- DyFeTeO6 (P-31c): r2SCAN+U sizes of spin moments without 4f moments (with spin-orbit coupling, Fe) 4.06 μB